Within HSE12s, Ba₂SrMoO₆ (Fm3̄m, #225) is found to have a volume of the conventional unit cell (Z = 4) of 624.2 Å³ and a volume per atom of 15.61 Å³.
Within r²SCAN+rVV10, Y₂GaSn (P2₁/m, #11) is found to have a volume of the conventional unit cell (8 atoms) of 203.6 Å³.
Mg2LaAg2 (I4/mmm) was studied in PBEsol, where its volume of the conventional unit cell equals 231.5 Å³ and its number of formula units Z equals 2.
Within r²SCAN+U, Sr₃CrTi₂O₉ (C2/m, #12) is found to have a volume of the conventional unit cell of 350.7 Å³ and a number of atoms in the cell of 30.
Within PBEsol, VPdSi (P4/nmm, #129) is found to have a volume of the conventional unit cell (Z = 2) of 84.42 Å³.
Within r2SCAN, Zr₂Nb₄Au₃C₃ (C2/c, #15) is found to have a volume of the conventional unit cell (48 atoms) of 746.9 Å³ and a volume per atom of 15.56 Å³.
Within r2SCAN, BaPd₄Bi₂ (I4/mcm, #140) is found to have a volume of the conventional unit cell (28 atoms) of 629.7 Å³.
beta-Ti3Au (Pm-3n) was studied in SCAN, where its volume of the conventional unit cell (Z = 2) equals 129.0 Å³ and its volume per atom equals 16.12 Å³.
Within LDA, CuCr2Se4 (Fd-3m) is found to have a volume of the conventional unit cell of 1034 Å³, a number of formula units Z of 8 and a volume per atom of 18.46 Å³.
Within r²SCAN+rVV10, Ru₂Al₃ (P3̄m1, #164) is found to have a volume of the conventional unit cell of 76.18 Å³ and a number of atoms in the cell of 5.
La3Ni (Pnma) was studied in r2SCAN, where its volume of the conventional unit cell (16 atoms) equals 488.0 Å³.
MnFeSi2 (P21) was studied in PBEsol, where its volume of the conventional unit cell equals 87.09 Å³, its number of formula units Z equals 2 and its volume per atom equals 10.89 Å³.